Y2CeCs2S6 in C2/m by r2SCAN+rVV10 → m* of holes at 11° from the a-axis 1.2 m_e, b-axis hole mass m_h,b 2.0 m_e, hole effective mass at 11° from the c* axis 6.5 m_e